First-principles data

## monoclinic Cr6C (space group C2/m, no. 12)
r²SCAN results
unit cell volume: 1776 Å³
number of formula units Z: 22

## tetragonal ZrSiO4 (space group I-4m2, no. 119)
PET-MAD-S 1.6+D3(BJ) (machine-learned potential) results
cell volume V (Z = 2): 135.9 Å³

## hexagonal ZrIBr (space group P-6m2, no. 187)
r2SCAN+rVV10 results
volume of the unit cell (Z = 2): 167.1 Å³

## KO3Cl phase II
PBE+D3(BJ) results
volume of the unit cell (hexagonal axes, 15 atoms): 247.8 Å³
volume per atom: 16.52 Å³

## trigonal AgSnSbSe3 (space group P3m1, no. 156)
r2SCAN+rVV10 results
cell volume V (6 atoms): 148.1 Å³

## monoclinic InGa4AsN3Sb (space group Cm, no. 8)
r²SCAN results
volume of the unit cell: 338.4 Å³
number of atoms in the cell: 20

## inverse perovskite Ti3InN
r²SCAN results
unit cell volume: 73.27 Å³
number of formula units Z: 1

## rhombohedral SrSiSb (space group R3, no. 146)
PET-MAD-S 1.6 (machine-learned potential) results
volume of the conventional unit cell (hexagonal axes): 1079 Å³
number of formula units Z: 12

## Sr3As4 (space group Fdd2)
r2SCAN+rVV10 results
unit cell volume (56 atoms): 1584 Å³

## cubic Cs2SeI6 (space group Fm-3m, no. 225)
r2SCAN+rVV10 results
volume of the unit cell (Z = 4): 1502 Å³

## bismuthinite (Bi2S3)
PET-OMat-S (machine-learned potential) results
cell volume: 527.6 Å³
number of atoms in the cell: 20

## Zr3Ti3Ge2P (space group P-62m)
HISS results
unit-cell volume (Z = 1): 154.8 Å³
volume per atom: 17.20 Å³

## monoclinic ScTaNi2Al2 (space group C2/m, no. 12)
r²SCAN results
unit cell volume: 349.4 Å³
number of atoms in the cell: 24

## orthorhombic LaSeCl (space group Pmmn, no. 59)
PET-OMat-S+D3(BJ) (machine-learned potential) results
conventional cell volume: 173.0 Å³
number of formula units Z: 2

## tetragonal Ta2V2WCr (space group P4mm, no. 99)
SevenNet-0 (machine-learned potential) results
unit cell volume: 91.69 Å³
number of atoms in the cell: 6

## cubic Fe (space group Fm-3m, no. 225)
PW91 results
remark: doubtful
cell volume (4 atoms): 41.37 Å³

## cubic diamond (C)
rev-vdW-DF2 results
cell volume V (8 atoms): 45.46 Å³

## Ni
LDA results
volume of the conventional unit cell (4 atoms): 40.00 Å³
volume per atom: 9.999 Å³

## BiTaO4 (space group I41/amd)
MS1 results
unit cell volume: 380.6 Å³
number of formula units Z: 4

## Cu2InBS4 (space group I-42m)
r²SCAN results
unit cell volume (16 atoms): 276.5 Å³

## monoclinic H4MnO2Cl2 (space group C2/m, no. 12)
r²SCAN results
remark: not the ground state
cell volume V (Z = 2): 231.3 Å³

## BaCu2P2 (space group I4/mmm)
MACE-MPA-0 (machine-learned potential) results
unit cell volume: 197.0 Å³
number of formula units Z: 2
volume per atom: 19.70 Å³

## orthorhombic LaIn2 (space group Cmmm, no. 65)
SevenNet-l3i5 (machine-learned potential) results
volume of the unit cell: 169.4 Å³
number of formula units Z: 2

## trigonal ScAl5N6 (space group P3m1, no. 156)
LDA results
cell volume (Z = 1): 129.6 Å³